Computed values

Ni6Cu2Ge7Si (space group Pm) / r²SCAN+rVV10 / formation energy: -0.18 eV/atom
NiZn2 (space group Pnma) / r²SCAN / formation energy: -0.19 eV/atom
cubic GaV4S8 / r²SCAN / formation energy: -1.14 eV/atom
Sr2CaMg4Be2N6 (space group Cm) / HSEsol / formation energy: -0.83 eV/atom
CaSn2ZnO4 (space group Imm2) / rev-vdW-DF2 / formation energy: -1.73 eV/atom
Ca2PtScO6 (space group P2_1/c) / r²SCAN / formation energy: -2.52 eV/atom
Ti4MoPd (space group P4/mmm) / AM05 / formation energy: -0.25 eV/atom
ZrTiPSe2 (space group P2/m) / LDA (remark: doubtful: it includes the strain energy of another functional's geometry) / formation energy: -1.27 eV/atom
RuRhAl2 (space group P4/mmm) / HSE06 (remark: doubtful: it includes the strain energy of another functional's geometry) / formation energy: -1.17 eV/atom
ZrCu2Sn (space group P6_3/mmc) / MS0 (remark: doubtful: it includes the strain energy of another functional's geometry) / formation energy: -0.40 eV/atom
BaZnF4 (space group Cmc2_1) / r²SCAN / formation energy: -3.41 eV/atom
BaScF5 (space group C2/c) / r²SCAN / formation energy: -4.24 eV/atom
LaMg4Cu (space group Pmma) / r²SCAN / formation energy: -0.12 eV/atom
LaIrIn5 (space group P4/mmm) / r²SCAN / formation energy: -0.53 eV/atom
TlGa4AlP6 (space group P3m1) / PBEsol / formation energy: -0.31 eV/atom
Fr2LiH3 (space group Cmcm) / r²SCAN+rVV10 / formation energy: -0.29 eV/atom